Computed values

FeIr2Ta in P4/mmm by r²SCAN -> Ta 5d orbital occupancy per atom 3.9, DOS-weighted average of E − EF over occupied Ta 5d states -3.84 eV, Fe 3d orbital occupancy per atom 6.6, DOS-weighted average of E − EF over occupied Fe 3d states -2.92 eV, Ir 5d orbital occupancy per atom 8.0, DOS-weighted average of E − EF over occupied Ir 5d states -3.64 eV